Simulation summary

formula; symmetry; case; method; density of states within about 0.2 eV of the Fermi level [states/eV per atom]
WVAsP; No. 31; (010)-oriented surface, 11.4 Å slab; SG4; 0.577